Simulation summary

Pt5InSi (space group P4/mmm), (001) surface by PBEsol → E_surf 1.8 J/m2
tetragonal GaNi₂V (100) (space group I4/mmm, No. 139), 7.8-Å-thick slab by PBEsol → E_surf 2.1 J/m2
ScCoSn (space group Pnma), (210) surface by r2SCAN → E_surf 1.4 J/m2
trigonal NbTi₈La₈Sb₇O₄₈ (101̄0) (space group P312, No. 149) by r2SCAN (remark: may be polar) → E_surf 1.6 J/m2
trigonal AgMgAcSb₂ (011̄2) (space group P3m1, No. 156) by r2SCAN+rVV10 → E_surf 0.7 J/m2
BaCuScS3 (space group Cmcm), (011) surface, ending in Cu over 2 S by r2SCAN → E_surf 0.6 J/m2
monoclinic Ir₆Rh₃Ni₂W₅ (203̄) (space group Pm, No. 6), spin-unpolarized by r2SCAN → E_surf 3.0 J/m2
tetragonal GaCaP (001) (space group P4/nmm, No. 129) by r2SCAN → E_surf 0.5 J/m2
BaZn3Ga (space group I4mm), (100) surface, 6.7 Å film by PET-MAD-S 1.6 (machine-learned potential) → E_surf 0.8 J/m2
ScZr4Cu (space group P4/mmm), (110) surface, 6.7 Å film by vdW-DF-cx (remark: doubtful: it includes the strain energy of another functional's geometry) → E_surf 1.9 J/m2
cubic In₁₄Co₇Zr₉ (100) (space group Fm3̄m, No. 225), outermost layer a half layer of In, subsurface Co by r2SCAN → E_surf 1.4 J/m2
hexagonal GaCr₂Ti₂C₃ (101̄0) (space group P6₃/mmc, No. 194) by r2SCAN → E_surf 2.0 J/m2
cubic Al₁₅Ni₃Ge₄ (100) (space group Im3̄m, No. 229), spin-unpolarized by r2SCAN → E_surf 1.2 J/m2
La3Au3Bi4 (space group I-43d), (100) surface by r2SCAN → E_surf 0.9 J/m2
monoclinic Ca₅P₈ (131) (space group C2/m, No. 12) by r2SCAN+rVV10 → E_surf 0.8 J/m2
In2SiS3 (space group P-1), (100) surface, ending in In over S by r2SCAN+rVV10 → E_surf 0.3 J/m2